Formula, Space group, Method, Conventional cell volume (9 atoms) [Å³]
Li2TeF6, #149, WC, 111.3